{"formula": "tetragonal Ba1 Ge2 Ir1 Ru1", "sg": "I4̄m2", "xc": "r2SCAN", "states at the Fermi level per eV per atom of its element (Ba 5d)": 0.28, "states at the Fermi level per eV per atom of its element (Ru 4d)": 0.66, "states at the Fermi level per eV per atom of its element (Ir 5d)": 0.29, "states at the Fermi level per eV per atom of its element (Ge 4s)": 0.046, "states at the Fermi level per eV per atom of its element (Ge 4p)": 0.20}
{"formula": "Nb3CuC", "sg": "Cmcm", "xc": "r2SCAN", "states at the Fermi level per eV per atom of its element (Nb 4d)": 1.11, "states at the Fermi level per eV per atom of its element (Cu 3d)": 0.30, "states at the Fermi level per eV per atom of its element (C 2p)": 0.074}
{"formula": "CaMn4Sn6", "sg": "I-42m", "xc": "r2SCAN", "states at the Fermi level per eV per atom of its element (Ca 3d)": 0.25, "states at the Fermi level per eV per atom of its element (Mn 3d)": 0.63, "states at the Fermi level per eV per atom of its element (Sn 5s)": 0.047, "states at the Fermi level per eV per atom of its element (Sn 5p)": 0.26}
{"formula": "tetragonal La2 Zn1", "sg": "I4/mmm", "xc": "r2SCAN", "states at the Fermi level per eV per atom of its element (La 5d)": 0.76, "states at the Fermi level per eV per atom of its element (La 4f)": 0.089, "states at the Fermi level per eV per atom of its element (Zn 3d)": 0.012}
{"formula": "MnFeSb", "sg": "Pnma", "xc": "r2SCAN", "states at the Fermi level per eV per atom of its element (Mn 3d)": 0.21, "states at the Fermi level per eV per atom of its element (Fe 3d)": 0.43, "states at the Fermi level per eV per atom of its element (Sb 5s)": 0.012, "states at the Fermi level per eV per atom of its element (Sb 5p)": 0.20}
{"formula": "tetragonal Cu1 Te4 Y5", "sg": "I4/m", "xc": "r²SCAN+rVV10", "states at the Fermi level per eV per atom of its element (Y 4d)": 0.46, "states at the Fermi level per eV per atom of its element (Cu 3d)": 0.068, "states at the Fermi level per eV per atom of its element (Te 5s)": 0.004, "states at the Fermi level per eV per atom of its element (Te 5p)": 0.055}
{"formula": "YPt4In4", "sg": "P63/mmc", "xc": "r2SCAN", "states at the Fermi level per eV per atom of its element (Y 4d)": 0.42, "states at the Fermi level per eV per atom of its element (Pt 5d)": 0.21, "states at the Fermi level per eV per atom of its element (In 5s)": 0.054, "states at the Fermi level per eV per atom of its element (In 5p)": 0.38}
{"formula": "hexagonal Mn1 Ni5", "sg": "P6̄2m", "xc": "r2SCAN", "states at the Fermi level per eV per atom of its element (Mn 3d)": 0.26, "states at the Fermi level per eV per atom of its element (Ni 3d)": 0.96}
{"formula": "monoclinic As1 Ba3 Ga1", "sg": "C2/m", "xc": "r²SCAN+rVV10", "states at the Fermi level per eV per atom of its element (Ba 5d)": 0.22, "states at the Fermi level per eV per atom of its element (Ga 4s)": 0.012, "states at the Fermi level per eV per atom of its element (Ga 4p)": 0.23, "states at the Fermi level per eV per atom of its element (As 4s)": 0.007, "states at the Fermi level per eV per atom of its element (As 4p)": 0.039}
{"formula": "orthorhombic Ir1 Ni2 Ti3", "sg": "Cmmm", "xc": "r2SCAN", "states at the Fermi level per eV per atom of its element (Ti 3d)": 0.80, "states at the Fermi level per eV per atom of its element (Ni 3d)": 0.43, "states at the Fermi level per eV per atom of its element (Ir 5d)": 0.12}
{"formula": "Mn2Ga2Ge", "sg": "C2/m", "xc": "r2SCAN", "states at the Fermi level per eV per atom of its element (Mn 3d)": 0.49, "states at the Fermi level per eV per atom of its element (Ga 4s)": 0.043, "states at the Fermi level per eV per atom of its element (Ga 4p)": 0.15, "states at the Fermi level per eV per atom of its element (Ge 4s)": 0.038, "states at the Fermi level per eV per atom of its element (Ge 4p)": 0.19}
{"formula": "tetragonal Ba1 Cr2 P2", "sg": "I4/mmm", "xc": "r2SCAN", "states at the Fermi level per eV per atom of its element (Ba 5d)": 0.16, "states at the Fermi level per eV per atom of its element (Cr 3d)": 0.85, "states at the Fermi level per eV per atom of its element (P 3p)": 0.29}